{"formula": "LaYO3 (001)/CuInSe2 (110) interface, lattice match 2", "xc": "r2SCAN+rVV10 with HSE06 band edges", "VBO (LaYO3 relative to CuInSe2) [eV]": -1.66, "CBO (LaYO3 relative to CuInSe2) [eV]": 3.96}
{"formula": "CaO2 (001)/BaSnF6 (10-10) interface", "xc": "r2SCAN+rVV10 with HSE06 band edges", "VBO (CaO2 relative to BaSnF6) [eV]": 4.33, "CBO (CaO2 relative to BaSnF6) [eV]": 1.69}
{"formula": "cubic CdS (110)/La2SiO5 (10-1) interface", "xc": "r2SCAN+rVV10 with HSE06 band edges", "VBO (CdS relative to La2SiO5) [eV]": 1.49, "CBO (CdS relative to La2SiO5) [eV]": -2.65}
{"formula": "CaS (100)/CaZn2As2 (10-11) interface", "xc": "r2SCAN+rVV10 with HSE06 band edges", "VBO (CaS relative to CaZn2As2) [eV]": -2.34, "CBO (CaS relative to CaZn2As2) [eV]": -0.16}
{"formula": "CdTe (100)/Cu2HgSiS4 (110) interface", "xc": "r2SCAN+rVV10 with HSE06 band edges", "VBO (CdTe relative to Cu2HgSiS4) [eV]": 0.27, "CBO (CdTe relative to Cu2HgSiS4) [eV]": -0.08}
{"formula": "P42/mnm MgF2(110) on F-43m BeSe(110)", "xc": "r2SCAN+rVV10 with HSE06 band edges", "VBO (MgF2 relative to BeSe) [eV]": -5.58, "CBO (MgF2 relative to BeSe) [eV]": 0.711}
{"formula": "KLaTe2 (10-14)/CsCuO (100) interface", "xc": "r2SCAN+rVV10 with HSE06 band edges", "VBO (KLaTe2 relative to CsCuO) [eV]": 0.15, "CBO (KLaTe2 relative to CsCuO) [eV]": -0.08}
{"formula": "CaF2 (111)/TiO2 (110) (P4_2/mnm) interface", "xc": "r2SCAN+rVV10 with HSE06 band edges", "VBO (CaF2 relative to TiO2) [eV]": -2.18, "CBO (CaF2 relative to TiO2) [eV]": 3.93}
{"formula": "Bi2Sn2O7 (110)/ZnTe (110) interface", "xc": "r2SCAN+rVV10 with HSE06 band edges", "VBO (Bi2Sn2O7 relative to ZnTe) [eV]": -1.90}
{"formula": "KNiF3 (100)/SrTiO3 (100) interface", "xc": "r2SCAN+rVV10 with HSE06 band edges", "VBO (KNiF3 relative to SrTiO3) [eV]": -2.00, "CBO (KNiF3 relative to SrTiO3) [eV]": 0.904}
{"formula": "AlInAs2 (112) [zincblende (110)]/Ge (110) interface, lattice match 2", "xc": "r2SCAN+rVV10 with HSE06 band edges", "remark": "not checked against measurements", "VBO (AlInAs2 relative to Ge) [eV]": -0.76, "CBO (AlInAs2 relative to Ge) [eV]": -0.03}
{"formula": "RbF (100)/Ca3WO6 (001) interface", "xc": "r2SCAN+rVV10 with HSE06 band edges", "VBO (RbF relative to Ca3WO6) [eV]": -2.54, "CBO (RbF relative to Ca3WO6) [eV]": 0.583}